First-principles data

Task: estimate the PET-OMAD-S (machine-learned potential) result for cubic Laves phase lanthanum dialuminide (Fd-3m, cubic).
Answer: shear modulus (Hill average) 31.59 GPa, Young's modulus (Hill average) 80.93 GPa, elastic constant C11 122.2 GPa, elastic constant C12 31.24 GPa, elastic constant C44 24.67 GPa and Poisson's ratio (Hill average) 0.281
In experiments on LaAl2 (Fd-3m), the C11 is 144 GPa.

Task: estimate the PET-OMAD-S (machine-learned potential) result for B2 RhZn.
Answer: shear modulus (Hill average) 81.41 GPa, Young's modulus (Hill average) 213.7 GPa, elastic constant C11 254.3 GPa, elastic constant C12 157.1 GPa, elastic constant C44 115.1 GPa and Poisson's ratio (Hill average) 0.312

Task: estimate the PET-OMAD-S (machine-learned potential) result for MgCNi3 (Pm-3m).
Answer: shear modulus (Hill average) 74.23 GPa, Young's modulus (Hill average) 196.3 GPa, elastic constant C11 352.4 GPa, elastic constant C12 99.49 GPa, elastic constant C44 51.19 GPa and Poisson's ratio (Hill average) 0.322

Task: estimate the PET-OMAD-S (machine-learned potential) result for cubic Sc3PbSe4 (Pm-3m, cubic).
Answer: shear modulus (Hill average) 30.54 GPa, Young's modulus (Hill average) 80.72 GPa, highest zone-centre vibration of the computed cell 192.3 cm⁻¹, energy of mixing from ScSe and PbSe in the Fm-3m structure 171.1 meV/atom, Poisson's ratio (Hill average) 0.321 and longitudinal speed of sound in a polycrystal 4.326 km/s